DFT results

crystal; symmetry; theory; cell volume [Å³]; number of formula units Z
GeOS; Pmc2_1, #26; r²SCAN+D4; 127.4; 2